| compound | space group | functional | result |
|---|---|---|---|
| Pd-Ni compound PdNi | R-3m | PBE | cell volume (hexagonal axes, Z = 3) 80.07 Å³ |
| La3Co2Ge4 (lanthanum cobalt germanide) | C2/m | PBEsol | cell volume (Z = 2) 367.6 Å³ |
| spinel TiS2 | - | r2SCAN | cell volume (48 atoms) 943.9 Å³ |
| NaCl-type BAs | - | PBEsol | cell volume (Z = 4) 95.74 Å³; volume per atom 11.97 Å³ |